Simulation summary

## MgNi<sub>2</sub>P (Pnma)
r²SCAN results
mean on-site force constant Φ<sub>ii</sub> of Mg: 90 N/m
mean on-site force constant Φ<sub>ii</sub> of Ni: 134 N/m
mean on-site force constant Φ<sub>ii</sub> of P: 213 N/m

## erbium disilicate (P2<sub>1</sub>/c)
r²SCAN results
mean on-site force constant Φ<sub>ii</sub> of Er: 262 N/m
mean on-site force constant Φ<sub>ii</sub> of Si: 730 N/m
mean on-site force constant Φ<sub>ii</sub> of O: 308 N/m

## ordered Ba<sub>0.5</sub>Ca<sub>0.5</sub>N<sub>2</sub> (C2)
r²SCAN results
mean on-site force constant Φ<sub>ii</sub> of Ba: 107 N/m
mean on-site force constant Φ<sub>ii</sub> of Ca: 79 N/m
mean on-site force constant Φ<sub>ii</sub> of N: 334 N/m

## Ag<sub>2</sub>CdS<sub>4</sub>Si (I-42m)
r²SCAN results
mean on-site force constant Φ<sub>ii</sub> of Ag: 46 N/m
mean on-site force constant Φ<sub>ii</sub> of Cd: 84 N/m
mean on-site force constant Φ<sub>ii</sub> of Si: 279 N/m
mean on-site force constant Φ<sub>ii</sub> of S: 150 N/m

## CuAu-ordered In<sub>0.5</sub>Ga<sub>0.5</sub>P
r²SCAN results
mean on-site force constant Φ<sub>ii</sub> of In: 156 N/m
mean on-site force constant Φ<sub>ii</sub> of Ga: 149 N/m
mean on-site force constant Φ<sub>ii</sub> of P: 181 N/m

## strontium metavanadate (C2/c)
r²SCAN results
mean on-site force constant Φ<sub>ii</sub> of Sr: 113 N/m
mean on-site force constant Φ<sub>ii</sub> of V: 788 N/m
mean on-site force constant Φ<sub>ii</sub> of O: 255 N/m

## Bi<sub>2</sub>MnS<sub>4</sub> (Fd-3m)
r²SCAN+rVV10 results
mean on-site force constant Φ<sub>ii</sub> of Bi: 102 N/m
mean on-site force constant Φ<sub>ii</sub> of Mn: 88 N/m
mean on-site force constant Φ<sub>ii</sub> of S: 86 N/m

## CaO<sub>5</sub>Ti<sub>2</sub> (Pmmn)
r²SCAN results
mean on-site force constant Φ<sub>ii</sub> of Ca: 104 N/m
mean on-site force constant Φ<sub>ii</sub> of Ti: 502 N/m
mean on-site force constant Φ<sub>ii</sub> of O: 228 N/m

## half-Heusler HfIrSb (F-43m)
r²SCAN results
mean on-site force constant Φ<sub>ii</sub> of Hf: 219 N/m
mean on-site force constant Φ<sub>ii</sub> of Ir: 221 N/m
mean on-site force constant Φ<sub>ii</sub> of Sb: 195 N/m

## HfW2O8 (P213)
r²SCAN results
mean on-site force constant Φ<sub>ii</sub> of Hf: 350 N/m
mean on-site force constant Φ<sub>ii</sub> of W: 1045 N/m
mean on-site force constant Φ<sub>ii</sub> of O: 288 N/m

## In<sub>3</sub>Se<sub>4</sub>Y (R-3m)
r²SCAN+rVV10 results
mean on-site force constant Φ<sub>ii</sub> of Y: 120 N/m
mean on-site force constant Φ<sub>ii</sub> of In: 43 N/m
mean on-site force constant Φ<sub>ii</sub> of Se: 72 N/m

## CuCrSnS4 (Imma)
r²SCAN results
mean on-site force constant Φ<sub>ii</sub> of Cu: 61 N/m
mean on-site force constant Φ<sub>ii</sub> of Cr: 182 N/m
mean on-site force constant Φ<sub>ii</sub> of Sn: 183 N/m
mean on-site force constant Φ<sub>ii</sub> of S: 147 N/m

## AlF<sub>6</sub>InSn (Cm)
r²SCAN+rVV10 results
mean on-site force constant Φ<sub>ii</sub> of In: 42 N/m
mean on-site force constant Φ<sub>ii</sub> of Al: 373 N/m
mean on-site force constant Φ<sub>ii</sub> of Sn: 129 N/m
mean on-site force constant Φ<sub>ii</sub> of F: 117 N/m

## Ca<sub>2</sub>Cr<sub>3</sub>O<sub>8</sub> (P-1)
r²SCAN+U results
mean on-site force constant Φ<sub>ii</sub> of Ca: 137 N/m
mean on-site force constant Φ<sub>ii</sub> of Cr: 409 N/m
mean on-site force constant Φ<sub>ii</sub> of O: 213 N/m

## F<sub>6</sub>RhSc (R-3)
r²SCAN results
mean on-site force constant Φ<sub>ii</sub> of Sc: 289 N/m
mean on-site force constant Φ<sub>ii</sub> of Rh: 596 N/m
mean on-site force constant Φ<sub>ii</sub> of F: 146 N/m

## tantalum pentoxide (Cm)
r²SCAN results
mean on-site force constant Φ<sub>ii</sub> of Ta: 526 N/m
mean on-site force constant Φ<sub>ii</sub> of O: 258 N/m